| compound | symmetry | method | cell volume V (6 atoms) [Å³] |
|---|---|---|---|
| RbAg3Se2 | P-3m1, #164 | r²SCAN | 188.3 |